Task: estimate the r2SCAN result for Mg2PdO4 (space group Imma).
Answer: Pd 4d orbital occupancy per atom 7.9, band center ε_4d − E_VBM of occupied Pd states -3.98 eV, O 2p orbital occupancy per atom 5.2 and band center ε_2p − E_VBM of occupied O states -2.91 eV

Q: What does r2SCAN give for Mn2Ti3S8 (space group C2/m)?
A: The Mn 3d orbital occupancy per atom is 5.3, the band center ε_3d − E_VBM of occupied Mn states is -3.19 eV, the Ti 3d orbital occupancy per atom is 2.6, the band center ε_3d − E_VBM of occupied Ti states is -3.38 eV, the S 3p orbital occupancy per atom is 4.7 and the band center ε_3p − E_VBM of occupied S states is -3.31 eV.

Q: What does r2SCAN give for L12 CrPd3?
A: The Cr 3d orbital occupancy per atom is 4.8, the centre of gravity of the occupied Cr 3d states with respect to the Fermi energy is -1.87 eV, the Pd 4d orbital occupancy per atom is 9.3 and the centre of gravity of the occupied Pd 4d states with respect to the Fermi energy is -2.82 eV.

Q: What does r2SCAN give for Pd15Zn4Bi (space group P4/mmm)?
A: The Bi 6p orbital occupancy per atom is 2.9 and the centre of gravity of the occupied Bi 6p states with respect to the Fermi energy is -4.54 eV.